Q: What does r2SCAN meta-GGA give for Pt5AuSi (platinum gold silicide) (P4/mmm)?
A: The mean Bader charge (Pt) is -0.37 e, the mean Bader charge (Au) is 0.05 e and the mean Bader charge (Si) is 1.79 e.

Q: What does r2SCAN meta-GGA give for Li9Mg3(PO4)4F3 (P63)?
A: The mean Bader charge (Li) is 0.91 e, the mean Bader charge (Mg) is 1.78 e, the mean Bader charge (P) is 3.88 e, the mean Bader charge (O) is -1.64 e and the mean Bader charge (F) is -0.91 e.

Task: estimate the r2SCAN+rVV10 result for Rb3LiNp3Se8 (R-3m).
Answer: mean Bader charge (Rb) 0.81 e, mean Bader charge (Li) 0.91 e, mean Bader charge (Np) 1.91 e and mean Bader charge (Se) -1.13 e

Q: What does r2SCAN meta-GGA give for intermetallic PdCu3Zn6 (P21/m)?
A: The mean Bader charge (Pd) is -0.58 e, the mean Bader charge (Cu) is -0.18 e and the mean Bader charge (Zn) is 0.19 e.

Q: What does r2SCAN meta-GGA give for intermetallic ScMnGa4 (Pmma)?
A: The mean Bader charge (Sc) is 1.39 e, the mean Bader charge (Mn) is 0.38 e and the mean Bader charge (Ga) is -0.44 e.

Task: estimate the r2SCAN meta-GGA result for CrRh4Pt (Pmmm).
Answer: mean Bader charge (Cr) 0.93 e, mean Bader charge (Rh) -0.16 e and mean Bader charge (Pt) -0.29 e

Task: estimate the r2SCAN meta-GGA result for intermetallic Ti4TaAl5 (P4/mmm).
Answer: mean Bader charge (Ti) 0.76 e, mean Bader charge (Ta) -0.28 e and mean Bader charge (Al) -0.55 e

Q: What does r2SCAN meta-GGA give for intermetallic LaAg3Ga2 (Cmmm)?
A: The mean Bader charge (La) is 1.54 e, the mean Bader charge (Ag) is -0.44 e and the mean Bader charge (Ga) is -0.11 e.

Task: estimate the r2SCAN+rVV10 result for Sb2F13 (P-1).
Answer: mean Bader charge (Sb) 3.39 e and mean Bader charge (F) -0.52 e

Q: What does r2SCAN meta-GGA give for MgZr (P4/nmm)?
A: The mean Bader charge (Zr) is -0.30 e.

Q: What does r2SCAN+rVV10 give for C15H12MoN2O6 (P-1)?
A: The mean Bader charge (N) is -0.86 e, the mean Bader charge (H) is 0.12 e, the mean Bader charge (Mo) is 2.73 e, the mean Bader charge (C) is 0.27 e and the mean Bader charge (O) is -1.08 e.

Task: estimate the r2SCAN meta-GGA result for Zr2Ta4In3C3 (zirconium tantalum indium carbide) (C2/c).
Answer: mean Bader charge (Zr) 1.58 e, mean Bader charge (Ta) 1.24 e, mean Bader charge (In) -0.64 e and mean Bader charge (C) -2.07 e

Q: What does r2SCAN meta-GGA give for intermetallic BaZnPb (P63/mmc)?
A: The mean Bader charge (Ba) is 1.29 e, the mean Bader charge (Zn) is -0.17 e and the mean Bader charge (Pb) is -1.11 e.

Task: estimate the r2SCAN+rVV10 result for C8H9I3O2Te (P-1).
Answer: mean Bader charge (C) 0.20 e, mean Bader charge (H) 0.06 e, mean Bader charge (O) -1.18 e, mean Bader charge (Te) 0.86 e and mean Bader charge (I) -0.21 e

Q: What does r2SCAN+rVV10 give for C12H16Br2CuN2O3 (P-1)?
A: The mean Bader charge (N) is -1.33 e, the mean Bader charge (H) is 0.22 e, the mean Bader charge (Cu) is 1.09 e, the mean Bader charge (C) is 0.24 e, the mean Bader charge (O) is -1.20 e and the mean Bader charge (Br) is -0.65 e.

Task: estimate the r2SCAN meta-GGA result for intermetallic BaIrIn (C2/m).
Answer: mean Bader charge (Ba) 1.21 e, mean Bader charge (Ir) -1.04 e and mean Bader charge (In) -0.18 e

Q: What does r2SCAN meta-GGA give for BaPdGe2 (barium palladium germanide) (Pmmn)?
A: The mean Bader charge (Ba) is 1.23 e, the mean Bader charge (Pd) is -0.70 e and the mean Bader charge (Ge) is -0.27 e.

Q: What does r2SCAN+rVV10 give for Tl3IrF7 (thallium iridium fluoride) (Cm)?
A: The mean Bader charge (Tl) is 0.88 e, the mean Bader charge (Ir) is 2.13 e and the mean Bader charge (F) is -0.68 e.

Q: What does r2SCAN meta-GGA give for CrVSe3 (chromium vanadium selenide) (R-3)?
A: The mean Bader charge (Cr) is 1.24 e, the mean Bader charge (V) is 1.40 e and the mean Bader charge (Se) is -0.88 e.

Task: estimate the r2SCAN+rVV10 result for C3H2AgN3O2 (P21/c).
Answer: mean Bader charge (Ag) 0.73 e, mean Bader charge (C) 1.05 e, mean Bader charge (O) -0.93 e, mean Bader charge (N) -1.00 e and mean Bader charge (H) 0.50 e

Task: estimate the r2SCAN meta-GGA result for CaRh2IrC (calcium rhodium iridium carbide) (P4/mmm).
Answer: mean Bader charge (Ca) 1.33 e, mean Bader charge (Rh) -0.11 e, mean Bader charge (Ir) -0.27 e and mean Bader charge (C) -0.84 e

Task: estimate the r2SCAN meta-GGA result for YbMgNiH4 (ytterbium magnesium nickel hydride) (P213).
Answer: mean Bader charge (Yb) 1.48 e, mean Bader charge (Mg) 1.62 e, mean Bader charge (Ni) -0.57 e and mean Bader charge (H) -0.63 e

Q: What does r2SCAN meta-GGA give for intermetallic MgPd3Au12 (P4/mmm)?
A: The mean Bader charge (Mg) is 1.65 e, the mean Bader charge (Pd) is 0.07 e and the mean Bader charge (Au) is -0.16 e.

Task: estimate the r2SCAN+rVV10 result for Bi4As3Te (Pm).
Answer: mean Bader charge (Bi) 0.59 e, mean Bader charge (As) -0.62 e and mean Bader charge (Te) -0.50 e

Q: What does r2SCAN meta-GGA give for Zr2TiPd4As4 (Pm)?
A: The mean Bader charge (Zr) is 1.69 e, the mean Bader charge (Ti) is 1.46 e, the mean Bader charge (Pd) is -0.45 e and the mean Bader charge (As) is -0.76 e.

Task: estimate the r2SCAN meta-GGA result for Hf4AgSi4 (hafnium silver silicide) (C2/m).
Answer: mean Bader charge (Hf) 1.42 e, mean Bader charge (Ag) -0.79 e and mean Bader charge (Si) -1.22 e

Q: What does r2SCAN+rVV10 give for KNH2SeO3 (P21/c)?
A: The mean Bader charge (K) is 0.89 e, the mean Bader charge (N) is -1.21 e, the mean Bader charge (H) is 0.47 e, the mean Bader charge (Se) is 2.80 e and the mean Bader charge (O) is -1.14 e.

Task: estimate the r2SCAN meta-GGA result for intermetallic CaPt3Al5 (Pnma).
Answer: mean Bader charge (Ca) 1.44 e, mean Bader charge (Pt) -3.61 e and mean Bader charge (Al) 1.88 e

Task: estimate the r2SCAN meta-GGA result for intermetallic LaNiPdSn2 (P4/nmm).
Answer: mean Bader charge (La) 1.59 e, mean Bader charge (Ni) -0.52 e, mean Bader charge (Pd) -1.04 e and mean Bader charge (Sn) -0.01 e

Task: estimate the r2SCAN meta-GGA result for intermetallic SrIn6Sn5 (Immm).
Answer: mean Bader charge (Sr) 1.33 e, mean Bader charge (In) -0.04 e and mean Bader charge (Sn) -0.22 e

Q: What does r2SCAN+rVV10 give for EuK2SiSe5 (P21/c)?
A: The mean Bader charge (K) is 0.81 e, the mean Bader charge (Eu) is 1.49 e, the mean Bader charge (Si) is 2.22 e and the mean Bader charge (Se) is -1.07 e.

Q: What does r2SCAN+U give for Be2CoF6 (beryllium cobalt fluoride) (C2/c)?
A: The mean Bader charge (Be) is 1.79 e, the mean Bader charge (Co) is 1.58 e and the mean Bader charge (F) is -0.86 e.